Simulation summary

compound; space group; case; functional; remark; result
Y₈SiSe₄S₃; R-3m, No. 166; -; DFT (r2SCAN); -; computed energy gap 0.0 eV
ordered Sn₀.₀₆₂₅Ge₀.₅₆₂₅Si₀.₃₇₅; R3m, No. 160; neutral germanium vacancy defect (site 2 of 9), 48-site supercell, all Δμ = 0 relative to the elemental phases; r2SCAN+SOC; doubtful: it includes the strain energy of another functional's geometry; formation enthalpy 3.1 eV
Ag₂Cu₂O₅Se; P-1, No. 2; -; r2SCAN+rVV10; -; "ρ 6.41 g/cm³; energy above the convex hull of competing phases 40 meV/atom; crystal binding energy relative to isolated atoms 3.79 eV/atom"
Co₂KS₂; I4/mmm, No. 139; -; r2SCAN+rVV10; -; computed energy gap 0.0 eV
ThCr2Si2-type SrCo2Si2; I4/mmm; -; DFT (r2SCAN); without LO-TO splitting; top zone-centre optical mode 401 cm-1
GaY₃N₂; P6₃/mmc, No. 194; -; DFT (r2SCAN); -; "root-mean-square band velocity at E_F 5.28 10⁵ m/s; unscreened plasma frequency along a 4.44 eV; b-axis plasma energy ħω_p 4.44 eV; plasma frequency for light polarized along c 1.14 eV"
C₂₀H₃₂Cl₂MnN₄O₁₂; P-1, No. 2; -; r2SCAN+rVV10; -; formation energy per atom -0.5 eV/atom
HfO2; Pca21; La on Hf's site next to Y on Hf's site; hybrid DFT (HSE06); "the host may rearrange around La_Hf–Y_Hf(+2); the host may rearrange around La_Hf–Y_Hf(+1)"; "(2+/+) thermodynamic transition level above the valence band edge 0.42 eV; (2+/+) thermodynamic transition level below the conduction band edge 5.67 eV"